First-principles data

At the PBEsol+DMFT level, trigonal Ni7Au2 in P-31m, no. 162 shows an electronic heat capacity coefficient γ of 198.18 mJ/(mol K²).